Calculated properties

crystal; space group; functional; direct-transition absorption onset at α = 1 × 10⁴ cm⁻¹ [eV]; calculated absorption threshold measured from the band-gap energy [eV]; direct-transition absorption onset at α = 10 × 10⁴ cm⁻¹ [eV]; direct contribution to the absorption coefficient at 589 nm [per μm]; photovoltaic efficiency limit of a 0.5 μm film from direct optical transitions [%]
monoclinic CsLiF2; C2/c; r2SCAN shifted to the HSE06 gap; 8.66; 0.10; 9.27; 0.00; 0.0